Calculated properties

With r²SCAN+rVV10, we obtain for MnVS$_4$ (space group P2/m) an elastic constant C$_{44}$ of 14.5 GPa, an elastic constant C$_{55}$ of 14.5 GPa, an elastic constant C$_{66}$ of 46.7 GPa, an elastic constant C$_{15}$ of -4.8 GPa, an elastic constant C$_{25}$ of 5.4 GPa and an elastic constant C$_{35}$ of -0.3 GPa.
Calculations on Sc6Hf2Zr (space group P-6m2) with r2SCAN yield an intraband plasma frequency of 2.53 eV, a r.m.s. Fermi speed of 2.51 ×10⁵ m/s, a λ × ρ$_0$ of 20.2 ×10⁻¹⁶ Ω m², an ω$_p$,min of 0.70 eV, a max. plasma freq. of 3.06 eV and a resistivity–mean free path product along the best axis of 13.9 ×10⁻¹⁶ Ω m².
With r²SCAN+rVV10, we obtain for a bilayer with GaTe on top of PbI$_2$ an E$_{bind}$ of 9.55 meV/Å^2, an interlayer separation of 3.854 Å and an interface dipole (ID) of 0.019 eV.
Calculations on CaCuSn$_2$ (space group Immm) with r2SCAN yield a DOS(E$_F$) (with SOC) of 0.29 per eV per atom.
Calculations on Ag2SiO3 (space group P212121) with r²SCAN + spin-orbit coupling (remark: The undoped crystal's own electrons and holes change the coefficient by 10 μV/K or more up to 10¹⁹ per cm³ at 900 K, and the second set's often at heavier doping and lower temperature too. Those values, of which some even have their sign reversed, hang on the gap, and on giving electrons and holes the same relaxation time. r2SCAN usually makes a gap too narrow. HSE06 gives these bands a gap of 2.00 eV) yield a relaxation-time-normalized electrical conductivity of the undoped crystal at 600 K of 0.00053 ×10¹⁸ per Ω m s and a relaxation-time-normalized electrical conductivity of the undoped crystal at 900 K of 0.025 ×10¹⁸ per Ω m s.
Calculations on hexagonal GST with G₀W₀@HSE06 with spin-orbit coupling yield an E$_{inv}$ (G0W0, negative for inverted bands) of 0.14 eV and a class margin from G₀W₀ quasiparticle energies of 0.14 eV.
With r²SCAN+rVV10, we obtain for monoclinic GaTe (space group C2/m) a m$_h$* (DOS) of 0.96 m_e, a 300 K effective density of valence-band states N$_V$ of 2.3e+19 cm^-3 and a VB1–VB2 splitting of 0.18 eV.
With RPA@r²SCAN, we obtain for rhombohedral boron monosulfide an E$_f$ of -0.61 eV per atom.
With r²SCAN+U, we obtain for V$_4$O$_5$(PO$_4$)$_2$ (space group P1) a number of electrons in occupied 3d states per V atom of 3.0, a band center ε_3d − E$_{VBM}$ of occupied V states of -3.49 eV, a number of electrons in occupied 3p states per P atom of 1.0, a band center ε_3p − E$_{VBM}$ of occupied P states of -6.64 eV, a number of electrons in occupied 2p states per O atom of 4.9 and a band center ε_2p − E$_{VBM}$ of occupied O states of -4.13 eV.
Calculations on a (211)-oriented surface of Zr$_4$IrCu (space group I422) with r2SCAN yield a surface energy γ of 1.80 J/m².
Calculations on trigonal BaZnO$_2$(10$\bar{1}$0) covered by tetragonal TaP(101) with r²SCAN+rVV10 yield a minimum distance across the interface d$_{min}$ of 1.90 Å and a dipole-induced potential shift at the interface of 2.85 eV.
Calculations on HfTi4N4 (space group I4/m) with phonons alone in r²SCAN, at 300 K yield a mean free path of conduction electrons at 300 K with the r2SCAN meta-GGA of 3.3 nm.
Calculations on Nb$_{15}$In (space group Pm$\bar{3}$m) with r2SCAN yield a bulk elastic modulus of 168 GPa.
Calculations on Ba$_6$Cu$_2$Sn$_7$ (space group C2/m) with r2SCAN yield a Ba 5d partial density of states at the Fermi level per eV per Ba atom of 0.48, a Cu 3d partial density of states at the Fermi level per eV per Cu atom of 0.27, a Sn 5s partial density of states at the Fermi level per eV per Sn atom of 0.035 and a Sn 5p partial density of states at the Fermi level per eV per Sn atom of 0.71.
With r2SCAN, we obtain for Sr$_2$OBr$_2$ (space group Ibam) an E$_f$ of -2.76 eV per atom.
Calculations on Sc8Ge3SeS4 (space group R-3m) with r2SCAN yield a Fermi-level density of states of 0.24 per eV per atom.
With r2SCAN, we obtain for BaCeBS$_4$ (space group P2$_1$/m) a m*$_{DOS}$ (electrons) of 30 m_e, an effective conduction band density of states (300 K) of 4.1e+21 cm^-3, a CB1–CB2 separation within the CBM spin channel of 0.01 eV, a m$_h$* (DOS) of 26 m_e, a 300 K effective density of valence-band states N$_V$ of 3.3e+21 cm^-3 and an energy offset ΔE to the next same-spin valence band of 0.02 eV.
With r²SCAN+rVV10, we obtain for a bilayer with PtSeTe on top of PdSe$_2$ an E$_{bind}$ of 15.9 meV/Å^2, an interlayer separation of 3.42 Å and an interface dipole (ID) of -0.128 eV.
With r2SCAN, we obtain for B2 CoAl (space group Pm-3m) a density ρ of 6.27 g/cm^3, a ΔE vs. competing phases of -98 meV atom⁻¹, a cohesive energy (E$_{coh}$) of 4.70 eV per atom and a density of states at the Fermi energy of 0.18 per eV per atom. Measurements on it find a density of 6.04 g/cm³.
Calculations on a complex of vanadium on the silicon site and gallium on the silicon site in 4H-silicon carbide (space group P6$_3$mc) with HSE06 yield a (0/1-) CTL above the VBM of 1.56 eV, a (0/1-) CTL below the CBM of 1.58 eV, a (1-/2-) CTL above the VBM of 2.58 eV and a (1-/2-) CTL below the CBM of 0.56 eV.
Calculations on CaNi2Ga5 (space group Immm) with r2SCAN yield a Fermi-level density of states of 0.26 per eV per atom.
Calculations on Zn$_\text{In}$ in cubic spinel zinc indium sulfide (in the growth that favours it most) with r²SCAN with HSE06 band edges yield a ΔH$_f$ (E$_F$ = E$_{VBM}$ + E$_g$/2) of 1.07 eV.
Calculations on orthorhombic potassium cyanide (space group Pmmn) with HSE06 yield an E$_f$ of -0.30 eV per atom. As measured, KCN (I, Fm-3m) has a formation enthalpy of -113.47 kJ/mol, or -0.39201 eV/atom (298.15 K, solution calorimetry).
With r²SCAN+rVV10, we obtain for rhombohedral B$_6$P(01$\bar{1}$2) covered by orthorhombic InGaN$_2$(100) [wurtzite (11-20)] a work of separation (WoS) of 3.56 J/m², a minimum distance across the interface d$_{min}$ of 1.52 Å and a dipole-induced potential shift at the interface of -0.36 eV.